Computed values

## defect chalcopyrite CdGa2Se4 in I-4, at 300 K
r2SCAN+rVV10 results
lattice thermal conductivity κL in the a direction: 4.5 W/(m·K)
lattice thermal conductivity κl in the b direction: 4.5 W/(m·K)
c-axis phonon thermal conductivity kph: 5.3 W/(m·K)

## K2IrBr4F2 in C2/m
r2SCAN+rVV10 results
max. atomic-sphere spin moment ms: 0.45 Bohr magnetons

## C13H10FNO4S in Pc
r2SCAN+rVV10 results
energy separation ΔE to the next valence band: 0.00 eV

## CsKPo in P4/nmm
r2SCAN+rVV10 results
calculated VBM–CBM gap: 1.92 eV

## LaScW2C3 in Cm
r2SCAN meta-GGA results
ρλ along the worst axis: 53.4 ×10⁻¹⁶ Ω m²

## Tl2FeF6 in P-1
r2SCAN+U results
E_form: -2.21 eV/atom

## CuMgV2O7 in P2/c
HSE06 hybrid DFT results
magnitude of the largest Cu magnetic moment within atomic spheres: 0.75 Bohr magnetons

## Fm-3m Co(100) on P4/nmm Ba2OTe(001)
r2SCAN+rVV10 results
shortest nearest-neighbor distance across the interface: 3.06 Å
interfacial dipole: 2.40 eV

## CuZn2AlSe4 in I-42m
r2SCANh results
remark: without LO-TO splitting
maximum zone-center phonon frequency (no LO-TO splitting): 356 1/cm

## Na3Sn4Cl12 in Im-3
r2SCAN+rVV10 results
bare intraband plasma frequency ħω_p: 1.75 eV
lowest-energy plasmon: 0.87 eV
onset of interband transitions: 2.97 eV
width of the transparent window on the high-energy side of the plasmon: 2.10 eV
solar absorptance αs (opaque): 85 %
luminous transmittance of a 10 nm thick film: 96 %

## Co2WAl in P4/mmm
r2SCAN+SOC results
mL(Co) with spins along the c direction: 0.065 Bohr magnetons
orbital magnetic moment of cobalt with spins along the a axis: 0.067 Bohr magnetons

## Ga2AlBAs4 in P3m1
DFT (PBEsol) results
V/N: 20.4 Å^3/atom